DFT results

| compound | space group | functional | remark | result |
|---|---|---|---|---|
| BiRuTe | P21/c | r2SCAN with spin–orbit coupling | The undoped crystal's own electrons and holes change the coefficient by 10 μV/K or more up to 10¹⁹ per cm³ at 600 K and up to 10²⁰ at 900 K, and the second set's often at heavier doping and lower temperature too. Those values, of which some even have their sign reversed, hang on the gap, and on giving electrons and holes the same relaxation time. r2SCAN usually makes a gap too narrow. HSE06 gives these bands a gap of 0.76 eV | intrinsic electrical conductivity in the most conductive direction divided by the relaxation time at room temperature 0.0012 ×10¹⁸ per Ω m s; intrinsic electrical conductivity in the most conductive direction divided by the relaxation time at 600 K 0.16 ×10¹⁸ per Ω m s; intrinsic electrical conductivity in the most conductive direction divided by the relaxation time at 900 K 1.2 ×10¹⁸ per Ω m s; second-largest principal value of intrinsic σ/τ at room temperature 0.0010 ×10¹⁸ per Ω m s; second-largest principal value of intrinsic σ/τ at 600 K 0.16 ×10¹⁸ per Ω m s; second-largest principal value of intrinsic σ/τ at 900 K 1.1 ×10¹⁸ per Ω m s |
| In5S5Br | Pmn21 | HSE06 with spin–orbit coupling | - | σ/τ (undoped, 900 K) 0.00015 ×10¹⁸ per Ω m s |
| SnSb2Te4 | R-3m | r2SCAN with spin–orbit coupling | The undoped crystal's own electrons and holes change the coefficient by 10 μV/K or more up to 10¹⁸ per cm³ at 300 K, up to 10¹⁹ at 600 K and up to 10²⁰ at 900 K, and the second set's often at heavier doping and lower temperature too. Those values hang on the gap, and on giving electrons and holes the same relaxation time. r2SCAN usually makes a gap too narrow. HSE06 gives these bands a gap of 0.12 eV | σ/τ (undoped, 600 K) 1.5 ×10¹⁸ per Ω m s; σ/τ (undoped, 900 K) 4.6 ×10¹⁸ per Ω m s |
| SnHgCu2S4 | I-42m | r2SCAN with spin–orbit coupling | The undoped crystal's own electrons and holes change the coefficient by 10 μV/K or more up to 10¹⁹ per cm³ at 300 K, up to 10²⁰ at 600 K and up to 10²⁰ at 900 K, and the second set's often at heavier doping and lower temperature too. Those values, of which some even have their sign reversed, hang on the gap, and on giving electrons and holes the same relaxation time. r2SCAN usually makes a gap too narrow. HSE06 gives these bands a gap of 0.70 eV | σ/τ (undoped, 300 K) 0.58 ×10¹⁸ per Ω m s; σ/τ (undoped, 600 K) 1.8 ×10¹⁸ per Ω m s; σ/τ (undoped, 900 K) 3.5 ×10¹⁸ per Ω m s |
| MgCaGe | Pnma | r2SCAN with spin–orbit coupling | The undoped crystal's own electrons and holes change the coefficient by 10 μV/K or more up to 10¹⁸ per cm³ at 300 K, up to 10¹⁹ at 600 K and up to 10²⁰ at 900 K, and the second set's often at heavier doping and lower temperature too. Those values, of which some even have their sign reversed, hang on the gap, and on giving electrons and holes the same relaxation time. r2SCAN usually makes a gap too narrow. HSE06 gives these bands a gap of 0.27 eV | σ/τ (undoped, 300 K) 0.068 ×10¹⁸ per Ω m s; σ/τ (undoped, 600 K) 0.95 ×10¹⁸ per Ω m s; σ/τ (undoped, 900 K) 3.1 ×10¹⁸ per Ω m s |
| sulvanite-type NbCu3Te4 | - | r2SCAN with spin–orbit coupling | The undoped crystal's own electrons and holes change the coefficient by 10 μV/K or more up to 10¹⁸ per cm³ at 900 K, and the second set's often at heavier doping and lower temperature too. Those values hang on the gap, and on giving electrons and holes the same relaxation time. r2SCAN usually makes a gap too narrow. HSE06 gives these bands a gap of 1.41 eV | σ/τ (undoped, 600 K) 0.00053 ×10¹⁸ per Ω m s; σ/τ (undoped, 900 K) 0.024 ×10¹⁸ per Ω m s |
| Sr4BiAsO | I4mm | r2SCAN with spin–orbit coupling | - | σ/τ (undoped, 600 K) 0.00014 ×10¹⁸ per Ω m s; σ/τ (undoped, 900 K) 0.0074 ×10¹⁸ per Ω m s |
| tetragonal SnO | - | HSE06 with spin–orbit coupling | - | a-axis electrical conductivity per relaxation time σ/τ of the undoped material at room temperature 0.018 ×10¹⁸ per Ω m s; a-axis electrical conductivity per relaxation time σ/τ of the undoped material at 600 K 0.59 ×10¹⁸ per Ω m s; a-axis electrical conductivity per relaxation time σ/τ of the undoped material at 900 K 2.3 ×10¹⁸ per Ω m s; σ_c/τ (undoped, 300 K) 0.015 ×10¹⁸ per Ω m s; σ_c/τ (undoped, 600 K) 0.46 ×10¹⁸ per Ω m s; σ_c/τ (undoped, 900 K) 1.8 ×10¹⁸ per Ω m s |
| Ga2In6PtO8 | Fm-3m | r2SCAN with spin–orbit coupling | The undoped crystal's own electrons and holes change the coefficient by 10 μV/K or more up to 10¹⁸ per cm³ at 600 K and up to 10¹⁹ at 900 K, and the second set's often at heavier doping and lower temperature too. Those values, of which some even have their sign reversed, hang on the gap, and on giving electrons and holes the same relaxation time. r2SCAN usually makes a gap too narrow. HSE06 gives these bands a gap of 1.47 eV; The holes are so heavy that they may hop rather than move in bands, which the calculation assumes | σ/τ (undoped, 600 K) 0.0037 ×10¹⁸ per Ω m s; σ/τ (undoped, 900 K) 0.094 ×10¹⁸ per Ω m s |
| NbNiTe5 | Cmcm | r2SCAN with spin–orbit coupling | The undoped crystal's own electrons and holes change the coefficient by 10 μV/K or more up to 10²¹ per cm³ at 300 K, up to 10²¹ at 600 K and up to 10²¹ at 900 K, and the second set's often at heavier doping and lower temperature too. Those values, of which some even have their sign reversed, hang on the overlap, and on giving electrons and holes the same relaxation time. r2SCAN can close a real gap. HSE06 gives these bands no gap | σ/τ (undoped, 300 K) 140 ×10¹⁸ per Ω m s; σ/τ (undoped, 600 K) 140 ×10¹⁸ per Ω m s; σ/τ (undoped, 900 K) 140 ×10¹⁸ per Ω m s |
| ordered Cd0.25Zn0.75O | P3m1 | r2SCAN with spin–orbit coupling | The undoped crystal's own electrons and holes change the coefficient by 10 μV/K or more up to 10¹⁸ per cm³ at 600 K and up to 10¹⁹ at 900 K, and the second set's often at heavier doping and lower temperature too. Those values, of which some even have their sign reversed, hang on the gap, and on giving electrons and holes the same relaxation time. r2SCAN usually makes a gap too narrow. HSE06 gives these bands a gap of 1.70 eV | σ/τ (undoped, 600 K) 0.027 ×10¹⁸ per Ω m s; σ/τ (undoped, 900 K) 0.29 ×10¹⁸ per Ω m s |
| Cs2Se3 | Cmc21 | r2SCAN with spin–orbit coupling | The undoped crystal's own electrons and holes change the coefficient by 10 μV/K or more up to 10¹⁹ per cm³ at 900 K, and the second set's often at heavier doping and lower temperature too. Those values, of which some even have their sign reversed, hang on the gap, and on giving electrons and holes the same relaxation time. r2SCAN usually makes a gap too narrow. HSE06 gives these bands a gap of 1.63 eV | σ/τ (undoped, 600 K) 0.00059 ×10¹⁸ per Ω m s; σ/τ (undoped, 900 K) 0.028 ×10¹⁸ per Ω m s |
| Sn4GeTe4Se | R3m | r2SCAN with spin–orbit coupling | The undoped crystal's own electrons and holes change the coefficient by 10 μV/K or more up to 10¹⁸ per cm³ at 300 K, up to 10¹⁹ at 600 K and up to 10²⁰ at 900 K, and the second set's often at heavier doping and lower temperature too. Those values, of which some even have their sign reversed, hang on the gap, and on giving electrons and holes the same relaxation time. r2SCAN usually makes a gap too narrow. HSE06 gives these bands a gap of 0.17 eV | σ/τ (undoped, 300 K) 0.24 ×10¹⁸ per Ω m s; σ/τ (undoped, 600 K) 1.6 ×10¹⁸ per Ω m s; σ/τ (undoped, 900 K) 4.5 ×10¹⁸ per Ω m s |
| PrAsS | Pnma | r2SCAN with spin–orbit coupling | The undoped crystal's own electrons and holes change the coefficient by 10 μV/K or more up to 10¹⁸ per cm³ at 300 K, up to 10¹⁹ at 600 K and up to 10²⁰ at 900 K, and the second set's often at heavier doping and lower temperature too. Those values, of which some even have their sign reversed, hang on the gap, and on giving electrons and holes the same relaxation time. r2SCAN usually makes a gap too narrow. In the DFT code and without spin-orbit coupling, HSE06 gives these bands a gap of 0.05 eV | σ_c/τ (undoped, 300 K) 0.68 ×10¹⁸ per Ω m s; σ_c/τ (undoped, 600 K) 3.6 ×10¹⁸ per Ω m s; σ_c/τ (undoped, 900 K) 7.3 ×10¹⁸ per Ω m s |
| PdSe2O5 | C2/c | r2SCAN with spin–orbit coupling | The undoped crystal's own electrons and holes change the coefficient by 10 μV/K or more up to 10¹⁸ per cm³ at 900 K, and the second set's often at heavier doping and lower temperature too. Those values hang on the gap, and on giving electrons and holes the same relaxation time. r2SCAN usually makes a gap too narrow. HSE06 gives these bands a gap of 2.84 eV | intrinsic electrical conductivity in the most conductive direction divided by the relaxation time at 600 K 0.00025 ×10¹⁸ per Ω m s; intrinsic electrical conductivity in the most conductive direction divided by the relaxation time at 900 K 0.018 ×10¹⁸ per Ω m s; second-largest principal value of intrinsic σ/τ at 600 K 9.6e-05 ×10¹⁸ per Ω m s; second-largest principal value of intrinsic σ/τ at 900 K 0.0068 ×10¹⁸ per Ω m s; undoped conductivity-to-relaxation-time ratio in the third most conductive principal direction at 600 K 2.5e-06 ×10¹⁸ per Ω m s; undoped conductivity-to-relaxation-time ratio in the third most conductive principal direction at 900 K 0.00025 ×10¹⁸ per Ω m s |
| SnS | Cmc21 | r2SCAN with spin–orbit coupling | - | σ/τ (undoped, 600 K) 0.00012 ×10¹⁸ per Ω m s; σ/τ (undoped, 900 K) 0.0085 ×10¹⁸ per Ω m s |
| BiInS3 | Pnma | r2SCAN with spin–orbit coupling | - | σ/τ (undoped, 900 K) 0.0015 ×10¹⁸ per Ω m s |
| ZnCdTeSe | Cc | r2SCAN with spin–orbit coupling | - | σ/τ (undoped, 600 K) 3.1e-05 ×10¹⁸ per Ω m s; σ/τ (undoped, 900 K) 0.0028 ×10¹⁸ per Ω m s |
| Ag3BiCd2O6 | C2/m | r2SCAN with spin–orbit coupling | The undoped crystal's own electrons and holes change the coefficient by 10 μV/K or more up to 10²¹ per cm³ at 300 K, up to 10²¹ at 600 K and up to 10²¹ at 900 K, and the second set's often at heavier doping and lower temperature too. Those values, of which some even have their sign reversed, hang on the overlap, and on giving electrons and holes the same relaxation time. r2SCAN can close a real gap. HSE06 gives these bands a gap of 0.76 eV | σ/τ (undoped, 300 K) 4.5 ×10¹⁸ per Ω m s; σ/τ (undoped, 600 K) 8.6 ×10¹⁸ per Ω m s; σ/τ (undoped, 900 K) 13 ×10¹⁸ per Ω m s |
| PdLa2S3 | C2/c | r2SCAN with spin–orbit coupling | - | intrinsic electrical conductivity in the most conductive direction divided by the relaxation time at 900 K 0.0057 ×10¹⁸ per Ω m s; second-largest principal value of intrinsic σ/τ at 900 K 0.0020 ×10¹⁸ per Ω m s; undoped conductivity-to-relaxation-time ratio in the third most conductive principal direction at 900 K 0.0012 ×10¹⁸ per Ω m s |
| CaBi4S7 | Cm | HSE06 with spin–orbit coupling | - | intrinsic electrical conductivity in the most conductive direction divided by the relaxation time at 600 K 0.00038 ×10¹⁸ per Ω m s; intrinsic electrical conductivity in the most conductive direction divided by the relaxation time at 900 K 0.021 ×10¹⁸ per Ω m s; second-largest principal value of intrinsic σ/τ at 600 K 0.00029 ×10¹⁸ per Ω m s; second-largest principal value of intrinsic σ/τ at 900 K 0.014 ×10¹⁸ per Ω m s; undoped conductivity-to-relaxation-time ratio in the third most conductive principal direction at 600 K 5.4e-05 ×10¹⁸ per Ω m s; undoped conductivity-to-relaxation-time ratio in the third most conductive principal direction at 900 K 0.0021 ×10¹⁸ per Ω m s |
| ZrCu2TeSe2 | C2/m | r2SCAN with spin–orbit coupling | The undoped crystal's own electrons and holes change the coefficient by 10 μV/K or more up to 10¹⁸ per cm³ at 300 K, up to 10¹⁹ at 600 K and up to 10²⁰ at 900 K, and the second set's often at heavier doping and lower temperature too. Those values hang on the gap, and on giving electrons and holes the same relaxation time. r2SCAN usually makes a gap too narrow. HSE06 gives these bands a gap of 0.57 eV | undoped conductivity-to-relaxation-time ratio in the third most conductive principal direction at room temperature 0.011 ×10¹⁸ per Ω m s; undoped conductivity-to-relaxation-time ratio in the third most conductive principal direction at 600 K 0.18 ×10¹⁸ per Ω m s; undoped conductivity-to-relaxation-time ratio in the third most conductive principal direction at 900 K 0.52 ×10¹⁸ per Ω m s |
| Cd2Si2As3P | C2 | r2SCAN with spin–orbit coupling | - | σ/τ (undoped, 900 K) 0.0010 ×10¹⁸ per Ω m s |
| SmN | Fm-3m | r2SCAN with spin–orbit coupling | The undoped crystal's own electrons and holes change the coefficient by 10 μV/K or more up to 10¹⁹ per cm³ at 300 K, up to 10²⁰ at 600 K and up to 10²⁰ at 900 K, and the second set's often at heavier doping and lower temperature too. Those values, of which some even have their sign reversed, hang on the gap, and on giving electrons and holes the same relaxation time. r2SCAN usually makes a gap too narrow. In the DFT code and without spin-orbit coupling, HSE06 gives these bands a gap of 0.65 eV | σ/τ (undoped, 300 K) 0.16 ×10¹⁸ per Ω m s; σ/τ (undoped, 600 K) 2.1 ×10¹⁸ per Ω m s; σ/τ (undoped, 900 K) 6.5 ×10¹⁸ per Ω m s |